{"formula": "D022 TiAl3", "sg": "I4/mmm", "experiment": "formation enthalpy -142.3 kJ/mol (γ)", "xc": "PET-OMat (a learned potential that was trained on PBE), at its own relaxed structure and not DFT's", "formation energy [eV/atom]": -0.40}
{"formula": "K2ZnTe2", "sg": "Ibam, #72", "xc": "r²SCAN", "bulk modulus [GPa]": 19}
{"formula": "Ca2HfSnO6", "sg": "P2_1/c, #14", "case": "absolute temperature 300 K", "xc": "r²SCAN", "lattice thermal conductivity (a) [W/(m K)]": 5.8, "lattice thermal conductivity (b) [W/(m K)]": 5.7, "lattice thermal conductivity (c) [W/(m K)]": 5.9}
{"formula": "hilgardite-type Pb2B5O9I", "xc": "r2SCAN shifted to the HSE06 gap", "refractive index at 589 nm (along a)": 2.13, "refractive index at 589 nm (along b)": 2.20, "refractive index at 589 nm (along c)": 1.97}
{"formula": "Ca2Bi2Se5", "sg": "P-3m1, #164", "case": "absolute temperature 300 K", "xc": "r2SCAN+rVV10", "median speed (heat carriers along the worst direction) [km/s]": 0.86, "median lifetime (heat carriers along the worst direction) [ps]": 85}
{"formula": "K2MnSe2", "sg": "Ibam, #72", "case": "temperature: 300, mass of: K, mass: 133.0", "xc": "Boltzmann equation in r2SCAN, with K's mass set to 133", "remark": "without scattering by spins", "mean lattice thermal conductivity at 300 K by the Boltzmann equation in r2SCAN, with one element's mass changed [W/(m K)]": 0.90, "lattice thermal conductivity in its best direction at 300 K by the Boltzmann equation in r2SCAN, with one element's mass changed [W/(m K)]": 1.34, "lattice thermal conductivity in its worst direction at 300 K by the Boltzmann equation in r2SCAN, with one element's mass changed [W/(m K)]": 0.59, "ratio of the best direction's lattice thermal conductivity to the worst's at 300 K by the Boltzmann equation in r2SCAN, with one element's mass changed": 2.29, "mean lattice thermal conductivity with one isotope of each element at 300 K by the Boltzmann equation in r2SCAN, with one element's mass changed [W/(m K)]": 0.90, "lattice thermal conductivity along a at 300 K by the Boltzmann equation in r2SCAN, with one element's mass changed [W/(m K)]": 0.76}
{"formula": "monoclinic iron germanide", "experiment": "FeGe (B20, P213): saturation moment per atom 0.5 μB (bulk, field-saturated helimagnet)", "xc": "r²SCAN", "magnetisation [T]": 0.93, "spin polarisation at Fermi level [%]": -23}
{"formula": "Pt2AlSn", "sg": "P2_1/m, #11", "xc": "r²SCAN", "colour CIELAB (L*)": 77, "colour CIELAB (a*)": 3, "colour CIELAB (b*)": 5, "colour CIELAB (C*)": 6}